Computed values

Within r²SCAN, Hf3Mo2Zn [Cmmm] is found to have a Re εr at 633 nm wavelength of 0.00 and an imaginary relative permittivity (2nk) at 633 nm of 17.
Sr2Zn4In3Sn [P-4m2] was studied in r²SCAN, where its Re εr at 633 nm wavelength equals -4.4 and its imaginary relative permittivity (2nk) at 633 nm equals 21.
Within r²SCAN, Zr3Ni2Ge4 [C2/m] is found to have a Re εr at 633 nm wavelength of 3.6 and an imaginary relative permittivity (2nk) at 633 nm of 21.
CaYAu2 [P4/mmm] was studied in r²SCAN, where its Re εr at 633 nm wavelength equals -5.8 and its imaginary relative permittivity (2nk) at 633 nm equals 5.0.
Within r²SCAN, Ni5Zn3 [Cmmm] is found to have a Re εr at 633 nm wavelength of -9.7 and an imaginary relative permittivity (2nk) at 633 nm of 18.
Mg4CuAg2 [R-3m] was studied in r²SCAN, where its Re εr at 633 nm wavelength equals -13 and its imaginary relative permittivity (2nk) at 633 nm equals 11.
La12Ni6P [Im-3] was studied in r²SCAN, where its Re εr at 633 nm wavelength equals -3.8 and its imaginary relative permittivity (2nk) at 633 nm equals 16.
Sc6RhBi2 [P-62m] was studied in r²SCAN, where its Re εr at 633 nm wavelength equals 3.2 and its imaginary relative permittivity (2nk) at 633 nm equals 12.
ScV6Ge6 [P6/mmm] was studied in r²SCAN, where its Re εr at 633 nm wavelength equals 1.7 and its imaginary relative permittivity (2nk) at 633 nm equals 18.
Within r²SCAN, MgPdIn2 [Cmcm] is found to have a Re εr at 633 nm wavelength of -8.3 and an imaginary relative permittivity (2nk) at 633 nm of 28.
Within r²SCAN, ScCu2Al2 [I4/mmm] is found to have a Re εr at 633 nm wavelength of -3.7 and an imaginary relative permittivity (2nk) at 633 nm of 8.0.
Cu6Zn3Ga2 [C2/m] was studied in r²SCAN, where its Re εr at 633 nm wavelength equals -14 and its imaginary relative permittivity (2nk) at 633 nm equals 20.
La8RhIr3Au4 [R-3m] was studied in r²SCAN, where its Re εr at 633 nm wavelength equals -7.8 and its imaginary relative permittivity (2nk) at 633 nm equals 17.
Within r2SCAN+rVV10, La4Ir2Ag [R-3m] is found to have a Re εr at 633 nm wavelength of -4.0 and an imaginary relative permittivity (2nk) at 633 nm of 13.
Within r²SCAN, Mg2ZrPd8 [C2/m] is found to have a Re εr at 633 nm wavelength of -0.89 and an imaginary relative permittivity (2nk) at 633 nm of 24.
Within r²SCAN, Ru2HfSb [P4/mmm] is found to have a Re εr at 633 nm wavelength of 19 and an imaginary relative permittivity (2nk) at 633 nm of 18.
Sc2AgIn [P4/mmm] was studied in r²SCAN, where its Re εr at 633 nm wavelength equals -1.5 and its imaginary relative permittivity (2nk) at 633 nm equals 16.
Within r²SCAN, Ba2MgGa3Al4 [P-4m2] is found to have a Re εr at 633 nm wavelength of 3.5 and an imaginary relative permittivity (2nk) at 633 nm of 31.
Within r2SCAN+rVV10, PdSn4S3 [Pm] is found to have a Re εr at 633 nm wavelength of 14 and an imaginary relative permittivity (2nk) at 633 nm of 17.
Within r²SCAN, ZrRhAu2 [I4/mmm] is found to have a Re εr at 633 nm wavelength of 22 and an imaginary relative permittivity (2nk) at 633 nm of 25.
Within r²SCAN, Sr2Ni2In3 [C2/m] is found to have a Re εr at 633 nm wavelength of -2.7 and an imaginary relative permittivity (2nk) at 633 nm of 16.
Within r²SCAN, MnRhIr2 [P4/mmm] is found to have a Re εr at 633 nm wavelength of -17 and an imaginary relative permittivity (2nk) at 633 nm of 34.
UPuN2 [R-3m] was studied in r²SCAN, where its Re εr at 633 nm wavelength equals 3.8 and its imaginary relative permittivity (2nk) at 633 nm equals 13.
Within r²SCAN, Rh2PdGa2 [P4/mbm] is found to have a Re εr at 633 nm wavelength of -9.4 and an imaginary relative permittivity (2nk) at 633 nm of 19.
BaMg4Sn8 [I4/mmm] was studied in r²SCAN, where its Re εr at 633 nm wavelength equals -21 and its imaginary relative permittivity (2nk) at 633 nm equals 27.
Within r²SCAN, HfPd6Al5 [Immm] is found to have a Re εr at 633 nm wavelength of -3.6 and an imaginary relative permittivity (2nk) at 633 nm of 14.
BaLaAg2 [Pmn21] was studied in r²SCAN, where its Re εr at 633 nm wavelength equals -3.3 and its imaginary relative permittivity (2nk) at 633 nm equals 10.
Within r²SCAN, PdSiP [C2/m] is found to have a Re εr at 633 nm wavelength of 10 and an imaginary relative permittivity (2nk) at 633 nm of 15.
Ti8Ga4CN3 [P-3m1] was studied in r²SCAN, where its Re εr at 633 nm wavelength equals 7.0 and its imaginary relative permittivity (2nk) at 633 nm equals 22.
Within r²SCAN, HfNbNi2Si4 [P4mm] is found to have a Re εr at 633 nm wavelength of 6.4 and an imaginary relative permittivity (2nk) at 633 nm of 24.
NiPtGa6 [C2/m] was studied in r²SCAN, where its Re εr at 633 nm wavelength equals -12 and its imaginary relative permittivity (2nk) at 633 nm equals 21.
Sr2Sn3 [P4/mbm] was studied in r²SCAN, where its Re εr at 633 nm wavelength equals -5.5 and its imaginary relative permittivity (2nk) at 633 nm equals 18.